DFT results

Formula  Space group  Method  Remark  Net moment per formula unit [μB]
Mn₄KSb₂As  P4/mmm, tetragonal  DFT (r2SCAN)  -  0.00
AlLa₂CaN  P4/mmm, tetragonal  DFT (r2SCAN)  -  0.00
Ba₂OS  R3̄m, rhombohedral  r2SCAN+rVV10  -  0.00
LiZnGaS3  Cm  r2SCAN+rVV10  -  0.00
WTaRu₂O₈  Imm2, orthorhombic  DFT (r2SCAN)  -  1.00
Fe7Pt  Pmmm  DFT (PBEsol)  another spin order may be lower  18.10
AgGdTe₂  P4̄2₁m, tetragonal  MS0  -  0.00
Ga₂CoSe₄  I4̄, tetragonal  DFT (r2SCAN)  -  0.00
NiPdPtFe₅  Imma, orthorhombic  DFT (PBEsol)  another spin order may be lower  14.61
CdCa₄O₅  I4/m, tetragonal  DFT (r2SCAN)  -  0.00
Co₂Pt₄Ge₃  Amm2, orthorhombic  DFT (r2SCAN)  another spin order may be lower  2.5
La2NiRhO6  P21/c  r2SCAN+U  -  0.00
GaTc₂Ti  Fm3̄m, cubic  DFT (r2SCAN)  -  0.00
GaS₂  Cc, monoclinic  r2SCAN+rVV10  -  0.00
SnIrMgPr  F4̄3m, cubic  DFT (r2SCAN)  4f moments left out  0.00
InNi₁₄Nb  P4/mmm, tetragonal  DFT (r2SCAN)  -  0.00